DFT-PBEsol run on LaAuPb in P6₃mc finished: unit cell volume (Z = 2) = 158.0 Å³
r2SCAN+rVV10 run on Na₅TlC₁₂(BH₄)₂ in P2₁/m finished: unit cell volume = 637.3 Å³, number of atoms in the cell = 56
PET-MAD-S 1.6 (machine-learned potential) run on ZrTiSi₂ in Pmc2₁ finished: unit cell volume = 130.9 Å³, number of formula units Z = 2
MACE-MPA-0 (machine-learned potential) run on BePb₃S₄ in P-43m finished: unit cell volume (8 atoms) = 231.6 Å³
optB88-vdW run on Co₂Cd₂Ge in P-3m1 finished: unit cell volume = 81.35 Å³, number of atoms in the cell = 5, volume per atom = 16.27 Å³
GFN1-xTB (tight binding) run on Ge₉SnSi₂ in Cm finished: unit cell volume (24 atoms) = 585.9 Å³
DFT-r2SCAN run on Sr2Sb2O2Se3 in C2/m finished: unit cell volume = 431.6 Å³, number of formula units Z = 2
DFT-r2SCAN run on SrRu₂SiBi₂ in Cm finished: unit cell volume (Z = 24) = 3408 Å³
WC run on TaAgAl in I4mm finished: unit cell volume = 98.27 Å³, number of atoms in the cell = 6
SevenNet-l3i5 (machine-learned potential) run on ScAl₃O₆ in P-3m1 finished: unit cell volume = 99.65 Å³, number of formula units Z = 1
DFT-r2SCAN run on V₃W₂ in R-3m finished: unit cell volume (hexagonal axes, 15 atoms) = 214.8 Å³, volume per atom = 14.32 Å³
r2SCAN+rVV10 run on Hg₂PCl₂ in C2/m finished: unit cell volume (20 atoms) = 471.2 Å³